Computed values

## scheelite-type RbO$_{4}$I
MVS results
calculated band-gap energy: 3.90 eV

## Cu$_{2}$MgSiSe$_{2}$S$_{2}$ in Pmn2$_{1}$, orthorhombic, temperature: 300
r2SCAN meta-GGA results
r2SCAN-BTE phonon thermal conductivity at 300 K, maximised over all directions: 4.62 W/(m K)
average lattice thermal conductivity κ$_{L}$ at 300 K without isotope scattering (Boltzmann transport equation, r2SCAN): 3.96 W/(m K)
four-phonon scattering fraction for heat-carrying modes at 300 K from the Boltzmann transport equation with r2SCAN: 13.8 %
phonon MFP at 50% of cumulative κ$_{L}$ at 300 K from the Boltzmann transport equation with r2SCAN: 115.8 nm
κ$_{L}$ along a at 300 K (BTE, r2SCAN): 4.62 W/(m K)
b-axis lattice thermal conductivity at 300 K from the Boltzmann transport equation with r2SCAN: 3.17 W/(m K)

## ScSbSe$_{3}$ in P2$_{1}$/m, monoclinic, -1% uniaxial strain along [100]
DD-RSH-CAM results
calculated band-gap energy: 1.19 eV

## Fm$\bar{3}$m HoAs(100) on top of I4$_{1}$/amd NbBO$_{4}$(110)
r²SCAN+rVV10 results
remark: this method failed a lab check: work of separation
work of separation W$_{sep}$: 0.849 J/m²

## PrRhC2 in Amm2
r2SCAN meta-GGA results
real part of the dielectric function at 633 nm: 9.1
imaginary part of the dielectric constant at a wavelength of 633 nm: 14

## amorphous Hf–O (33.3 at.% Hf and 66.7 at.% O), $\mathrm{Os_{Hf}}$
HSE06 hybrid DFT results
remark: this method missed its lab check; a learned potential made the glass
SD of vertical charge transition level from E$_{VBM}$ across defect sites (q: -1 → -2): 0.14 eV
SD of vertical charge transition level from E$_{VBM}$ across defect sites (q: -2 → -1): 0.34 eV

## Zr3CN in R-3
r²SCAN+SOC results
density of states within about 0.2 eV of the Fermi energy: 0.702 states/eV per atom

## Ca$_{2}$Zn$_{3}$Si in Fmmm, orthorhombic
r2SCAN meta-GGA results
volume-normalized absorption cross section of a small nanosphere in water (400–700 nm): 25 μm²/μm³
volume-normalized absorption cross section of a small nanosphere in water (700–1350 nm): 5.6 μm²/μm³

## LuAlO$_{3}$ in Pnma, orthorhombic, at 300 K
r2SCAN meta-GGA results
force from third-order IFCs as % of that from second-order IFCs at classical thermal displacements: 12
100 × τ$_{4ph}$⁻¹/τ$_{total}$⁻¹ for heat-carrying modes: 5
tunnelling contribution as a percentage of thermal conductivity: 5

## CaSn$_{5}$Se$_{6}$ in C2/m, monoclinic
HSE06 hybrid DFT results
calculated lowest direct bandgap: 0.39 eV
bandgap calculated with spin–orbit coupling (SOC): 0.33 eV
calculated minimum direct band gap with spin-orbit coupling: 0.33 eV

## Rh$_{2}$ZnIn in P4/mmm, tetragonal
r2SCAN meta-GGA results
bulk modulus K: 181 GPa

## Hf6FeRh5 in Cmmm
r2SCAN meta-GGA results
electric field gradient V$_{zz}$ at Fe: -0.80 ×10²¹ V/m²
iron electric field gradient (EFG) asymmetry parameter: 0.31

## LaCoPN in P4/nmm, tetragonal
r2SCAN meta-GGA results
electric field gradient V$_{zz}$ at La: -5.00 ×10²¹ V/m²
lanthanum electric field gradient (EFG) asymmetry parameter: 0.00
absolute value of the nuclear quadrupole coupling constant of lanthanum: 24.9 MHz
highest La NQR frequency: 5.33 MHz
electric field gradient V$_{zz}$ at Co: -4.19 ×10²¹ V/m²
cobalt electric field gradient (EFG) asymmetry parameter: 0.00

## LaMgPH$_{2}$ in P4mm, tetragonal
r2SCAN meta-GGA results
m$_{n}$* parallel to the (001) plane: 0.67 m0
electron effective mass along c: 0.52 m0

## Gd$_{3}$RuO$_{7}$ in Cmc2$_{1}$, orthorhombic
r2SCAN meta-GGA results
compressive thermal stress along a per unit temperature rise in a fixed cell at 300 K: 2.9 MPa/K
compressive thermal stress along b per unit temperature rise in a fixed cell at 300 K: -0.20 MPa/K
temperature derivative of thermal pressure in the c direction at 300 K: 3.7 MPa/K

## Sr$_{2}$Pd$_{4}$AgIn$_{3}$ in P$\bar{4}$m2, tetragonal
r2SCAN meta-GGA results
product of resistivity and electron mean free path along the least favourable axis: 23.3 ×10⁻¹⁶ Ω m²

## SrGa2Se4 in I422
r²SCAN+rVV10 shifted to the HSE06 gap results
photon energy hν at the 1 per micron onset of direct absorption: 3.59 eV
calculated absorption onset relative to the band gap: 0.83 eV
photon energy hν at the 10 per micron onset of direct absorption: 3.85 eV
direct contribution to the absorption coefficient at 589 nm: 0.00 per μm
maximum theoretical PV efficiency for a 0.5-micrometer-thick absorber (direct absorption only): 0.9 %

## Tl2HgTeSe in P21/m
r²SCAN+rVV10 results
average atomic basin volume of thallium from Bader analysis: 30.6 Å3
average atomic basin volume of mercury from Bader analysis: 25.0 Å3
average atomic basin volume of tellurium from Bader analysis: 37.3 Å3
average atomic basin volume of selenium from Bader analysis: 31.7 Å3

## Ni4CdP3 in Imm2
r2SCAN meta-GGA results
mean atomic volume: 12.9 Å3/atom

## PbGdCuSe$_{3}$ in Cmcm, orthorhombic
r²SCAN+rVV10 results
mean atomic volume: 24.2 Å3/atom

## Ba$_{2}$NCl in R3m, rhombohedral
r²SCAN+rVV10 results
average electron effective mass: 0.70 m0

## Hf$_{2}$ZrCo in P4/mmm, tetragonal
r²SCAN with spin–orbit coupling results
orbital contribution to the Hf magnetic moment with spins oriented along the c axis: -0.002 μ_B
orbital contribution to the Co magnetic moment with spins oriented along the c axis: 0.065 μ_B
local orbital moment on Co for spin quantisation along the a axis: 0.067 μ_B

## GaPoBr in P2$_{1}$/c, monoclinic, $\mathrm{Sn_{Ga}}$
r²SCAN+rVV10 with HSE06 band edges results
PL band width W(300 K) for hole capture by the 0 state: 0.38 eV

## Mg3NiO4 in Pm-3m, +1.5% uniaxial strain along [110]
MACE-MPA-0+D3(BJ) (machine-learned potential) results
mean atomic volume: 9.4 Å3/atom